Computed values

formula	space group	theory	result
cubic titanium manganese rhodium silicide (TiMnRhSi)	F4̄3m, #216	r²SCAN	Ti phonon band center 278 1/cm; Mn phonon band center 254 1/cm; Rh phonon band center 194 1/cm; Si phonon band center 306 1/cm
tetragonal potassium strontium vanadium oxide (K₂SrV₄O₁₂)	P4/nbm, #125	r²SCAN	K phonon band center 121 1/cm; Sr phonon band center 129 1/cm; V phonon band center 407 1/cm; O phonon band center 420 1/cm